DFT results

DFT (r2SCAN) run on Mn4SiV3 in No. 47 (remark: doubtful) finished: atomic volume = 13.3 Å³/atom
HSE06 with r2SCAN's spin-orbit shift run on bilayer with BiOBr on top of PtTe2 (remark: unreliable, as it has next to no gap) finished: theoretical band gap of PtTe2 = 0.646 eV, theoretical band gap of BiOBr = 3.08 eV
DFT (r2SCAN) run on B20 CoSi in No. 198, Al at infinite dilution (remark: it replaces Si; with a chemical potential of -0.96 eV for the replaced atom) finished: enthalpy of solution from the pure element = -0.91 eV
DFT (r2SCAN) run on LiRu3Y4 in No. 123 finished: electric field gradient V_zz at Li = 0.01 ×10²¹ V/m², electric field gradient V_zz at Y = 3.69 ×10²¹ V/m², asymmetry parameter η of the Y EFG tensor = 0.86
DFT (r2SCAN) run on Pt2Sr5 in No. 15 finished: product of resistivity and electron mean free path along the least favourable axis = 52.7 ×10⁻¹⁶ Ω m²
DFT (r2SCAN) run on InGa2AlAs4 in Cm (remark: doubtful) finished: orientationally averaged electronic relative permittivity ε_r,∞ = 10.84, orientationally averaged refractive index in the long-wavelength limit = 3.292
WC run on Mg2Pb5S5Se2 in No. 8 (remark: doubtful: it includes the strain energy of another functional's geometry) finished: E_f = -0.76 eV/atom
rVV10 run on Mo3SSe3Te2 in No. 8 finished: E_f = -0.50 eV/atom